DFT results

Within r²SCAN, AuPt3B (No. 12) (remark: metallic, and in good metals electrons carry most of the heat) is found to have a K/μ of 4.77, a longitudinal sound velocity of 3.92 km s⁻¹, a shear sound velocity of 1.59 km s⁻¹, a mean sound speed of 1.80 km s⁻¹, a T_Debye of 219 K and an amorphous limit of the lattice thermal conductivity of 0.66 W/(m K). Within GGA-PBEsol, a (0001) film of ZnMg4Ca2 (thickness ≈ 15 Å, indices referred to the ordered cell, Li substituted for the outermost Mg) is found to have a density of states within about 0.2 eV of the Fermi energy of 0.629 states/eV per atom. The (11-20) facet of Ni2ZrLaGe2 (No. 164) (6.3 Å thin film) was studied in vdW-DF-C09, where its work function Φ equals 3.7 eV. Within r²SCAN, Cu3SbSe4 (Pmn21) is found to have a V_zz at the Sb nucleus of 1.01 ×10²¹ V/m², a η_Q(Sb) of 0.81, a Sb NQCC (absolute value) of 13.3 MHz and a position of the highest-frequency peak in the antimony NQR spectrum of 3.63 MHz.